Computed values

NaYSe2 [No. 166], -2.4% biaxial strain in the (0001) plane by PBEsol → strain normal to the (0001) plane 1.882 %